Calculated properties

| Crystal | Method | Unit-cell volume (Z = 4) [Å³] | Volume per atom [Å³] |
|---|---|---|---|
| scheelite HfGeO4 | LDA | 241.2 | 10.05 |